First-principles data

Within r²SCAN, orthorhombic Na₂B₅C₂N₃ (C222₁, no. 20) is found to have a cell volume (48 atoms) of 522.7 Å³.
trigonal Pt₂ScLaGe₂ (P-3m1, no. 164) was studied in r²SCAN, where its cell volume V equals 119.4 Å³, its number of atoms in the cell equals 6 and its volume per atom equals 19.89 Å³.
Within rev-vdW-DF2, α-SnO is found to have a unit-cell volume (Z = 2) of 71.67 Å³.
monoclinic Be₄SiN₄ (Cm, no. 8) was studied in r²SCAN, where its cell volume (Z = 6) equals 403.9 Å³.
Within EAM (force field), tetragonal Ni₆PtPd (P4/mmm, no. 123) is found to have a conventional cell volume (Z = 1) of 93.70 Å³.
Within r2SCAN+rVV10, orthorhombic Bi₃W (Pnma, no. 62) is found to have a conventional cell volume of 469.6 Å³, a number of atoms in the cell of 16 and a volume per atom of 29.35 Å³.
Within PBEsol, NaCdP (P63/mmc) is found to have a cell volume (Z = 2) of 133.8 Å³.
Within SCAN+rVV10, hexagonal NiPdP (P-62m, no. 189) is found to have a unit cell volume (Z = 3) of 110.1 Å³ and a volume per atom of 12.24 Å³.
galena (PbS) was studied in PBE, where its unit cell volume equals 217.3 Å³ and its number of atoms in the cell equals 8.
gamma-InSe (R3m) was studied in HSEsol, where its cell volume V (hexagonal axes, 12 atoms) equals 352.4 Å³.
ThCr2Si2-type Ni₂LaAs₂ was studied in PBEsol, where its unit cell volume (10 atoms) equals 167.1 Å³.
Within GFN1-xTB (tight binding), zincblende TiC (F-43m, no. 216) is found to have a volume of the conventional unit cell of 95.74 Å³ and a number of atoms in the cell of 8.
Within SevenNet-0 (machine-learned potential), antiferrodistortive TiSrO₃ is found to have a unit cell volume (20 atoms) of 245.1 Å³.
monoclinic CrSbSe₄ (C2/m, no. 12) was studied in r2SCAN+rVV10, where its cell volume V (Z = 2) equals 286.8 Å³ and its volume per atom equals 23.90 Å³.
CdSi2 (R-3m) was studied in r²SCAN, where its volume of the conventional unit cell (hexagonal axes, Z = 6) equals 363.6 Å³ and its volume per atom equals 20.20 Å³.
Within BLYP, tetragonal Al₅Ni₂Ti (I4/mmm, no. 139) is found to have a unit cell volume (16 atoms) of 233.0 Å³.
Within LDA, cubic Ti₃BPb (Pm-3m, no. 221) is found to have a volume of the unit cell of 77.46 Å³ and a number of formula units Z of 1.
Within optB88-vdW, tetragonal ZnCd₂Pt (P4/mmm, no. 123) is found to have a volume of the conventional unit cell of 74.71 Å³ and a number of atoms in the cell of 4.
orthorhombic Na₂SiO₃ (Cmc2₁, no. 36) was studied in rVV10, where its volume of the conventional unit cell (Z = 4) equals 312.5 Å³ and its volume per atom equals 13.02 Å³.
Within SevenNet-0 (machine-learned potential), tetragonal ZrHfN₂ (I4₁/amd, no. 141) is found to have a cell volume V of 192.0 Å³, a number of atoms in the cell of 16 and a volume per atom of 12.00 Å³.
Within WC, K2NaAgO2 (P-4m2) is found to have a cell volume V of 100.5 Å³ and a number of atoms in the cell of 6.
tetragonal Al₂Hf₃Ca₃C₂ (P-4m2, no. 115) was studied in PET-OMat-S (machine-learned potential), where its unit cell volume equals 206.0 Å³, its number of atoms in the cell equals 10 and its volume per atom equals 20.60 Å³.
Within r²SCAN, orthorhombic Sn₃In₃La₂ (Pmmm, no. 47) is found to have a cell volume V (Z = 1) of 219.0 Å³.
PtAgRu6 (P4/mmm) was studied in PBEsol, where its volume of the unit cell (8 atoms) equals 111.1 Å³.